First-principles data

With HSE06, we obtain for a defect pair of Al replacing La and N replacing O in A-La2O3 (remark: the host may rearrange around Al_La–N_O(+7); Al_La–N_O(+7) may not be converged) a M_tot (q = +7) of 0 μB.

With r2SCAN, we obtain for orthorhombic Au3NiZn [#63] an imaginary dielectric function ε2 (interband only) at 3 eV of 9.2 and an imaginary dielectric function ε2 (interband only) at 5 eV of 5.9.

Calculations on orthorhombic AuPd2V [#63] with r2SCAN with spin–orbit coupling yield a palladium orbital moment m_orb for S ∥ a of 0.002 μB and an orbital magnetic moment of palladium with spins along the b axis of 0.011 μB.

With r2SCAN+rVV10 with HSE06 band edges, we obtain for Sb replacing Ge in triclinic GeK2Se3 [#2] (in the growth that favours it most) a formation energy E_f of the defect with charge +1 for a Fermi level at the top of the valence band of -0.28 eV, a formation energy E_f of the defect with charge 0 for a Fermi level at the top of the valence band of 0.81 eV and a formation energy E_f of the defect with charge -1 for a Fermi level at the top of the valence band of 2.30 eV.

Calculations on monoclinic La3N6TaZr2 [#12] with r2SCAN yield a computed electronic band gap Eg with SOC included of 0.00 eV.

Calculations on tetragonal ILa2O4Tm [#123] with SevenNet-l3i5 (machine-learned potential) yield a minimum optical phonon frequency ω_min at the Γ point (imaginary modes negative) of 48.37 cm^-1.

Calculations on triclinic Cd2FeGeO4 [#1] with r2SCAN+U yield a vibrational contribution to the free energy at 50 K of 52 meV atom⁻¹, a vibrational contribution to the free energy at 100 K of 48 meV atom⁻¹, a vibrational contribution to the free energy at 200 K of 33 meV atom⁻¹, a vibrational contribution to the free energy at 600 K of -105 meV atom⁻¹ and a vibrational contribution to the free energy at 1000 K of -311 meV atom⁻¹.

Calculations on K2SrNpS4 [P2/m] with r2SCAN+rVV10 yield a NN Np–S separation of 2.68 Å, a NN Sr–S separation of 2.95 Å and a NN K–S separation of 3.12 Å.

Calculations on W on top of CdZnTe2(110) with r2SCAN yield a specific interface energy γi of 2.09 J/m^2.

Calculations on tetragonal Ba3O7Ta2 [#139] with r2SCAN yield a mean Bader basin volume V_Bader of Ba of 22.7 Å³, a mean Bader basin volume V_Bader of Ta of 10.0 Å³ and a mean Bader basin volume V_Bader of O of 13.2 Å³.

With r2SCAN, we obtain for monoclinic AlBa3In2 [#14] a mean net atomic charge of Ba from Bader analysis of 1.08 e, a mean net atomic charge of In from Bader analysis of -1.23 e and a mean net atomic charge of Al from Bader analysis of -0.77 e.

Calculations on an interstitial H atom in tetragonal GaNi2SbTi2 [#122] with r2SCAN with HSE06 band edges yield a trap level Et − Ev (+/0) of 0.70 eV and a trap depth Ec − Et (+/0) of 0.02 eV.

Calculations on Ba2As6O11 [P1] with r2SCAN yield a most intense Raman peak of 745 cm^-1, an area fraction of the most intense Raman line in per cent of 8, a scattering efficiency of the strongest Raman line of 87 ×10⁻⁹ per cm per sr, a sum of the scattering efficiencies of all Raman lines of 1100 ×10⁻⁹ per cm per sr and a mean optical dielectric constant of 3.65.

Calculations on trigonal In4N3P [#156] with r2SCAN+D3(BJ) yield a volume of 18 Å^3/atom.

With r2SCAN, we obtain for Ag5FBr4 [I4/mmm] (remark: doubtful) a hole effective mass mh* harmonically averaged over directions of 2.367 m_0.

Calculations on orthorhombic Co2Ge2Lu [#69] with HSE06 yield a D(E) averaged from about 0.4 eV below to about 0.4 eV above EF of 0.247 states/eV per atom.